| Compound | Symmetry | Method | DOS within ~0.2 eV of E$_F$ [states/eV per atom] | Spin polarization near the Fermi level [%] | Largest atomic spin magnetic moment [Bohr magnetons] |
|---|---|---|---|---|---|
| FeRh$_2$In | Fm$\bar{3}$m | HSE06 | 0.180 | 97.83 | 3.727 |